rhombohedral O6Sc3V (R-3); DFT-r2SCAN (remark: the magnetic order is undecided); net moment 2.0 μB/formula unit
orthorhombic NiRb2S2 (Immm); DFT-PBE; net moment 0.00 μB/formula unit
monoclinic C2CaN2Pt (C2/m); DFT-PBEsol; net moment 0.00 μB/formula unit
tetragonal BaIn3Pt (I4mm); DFT-r2SCAN; net moment 0.00 μB/formula unit
beta-GeS2 (P21/c); r2SCAN+rVV10; net moment 0.00 μB/formula unit
cubic Al3Mn5 (Im-3m); LDA (VWN) (remark: another spin order may be lower); net moment 10.76 μB/formula unit
orthorhombic FGa3O4 (Pnnm); DFT-r2SCAN; net moment 0.00 μB/formula unit
orthorhombic Gd3NO5Ti (Cmc2_1); DFT-HSE06 (remark: the magnetic order is undecided); net moment 0.00 μB/formula unit
hexagonal Cr3Hf2Ru (P6_3/mmc); DFT-PBE; net moment 0.00 μB/formula unit
cubic CoRu2Sn (Fm-3m); DFT-r2SCAN; net moment 4.00 μB/formula unit
CuCl2 (P21/c); PBEsol+SOC (remark: other calculations of this phase find no net moment); net moment 1.00 μB/formula unit
SrBiNbO5 (Pnma); DFT-r2SCAN; net moment 0.00 μB/formula unit
monoclinic Bi2CrO8Si (P2_1/m); DFT-r2SCAN; net moment 0.00 μB/formula unit
HoP (Fm-3m); r2SCAN+rVV10 (remark: 4f moments left out); net moment 0.00 μB/formula unit
cubic As3Ga4N (P-43m); DFT-r2SCAN; net moment 0.00 μB/formula unit
tetragonal Co3CrSe4Tl2 (P-4m2); DFT (LDA) (remark: doubtful; another spin order may be lower); net moment 3.74 μB/formula unit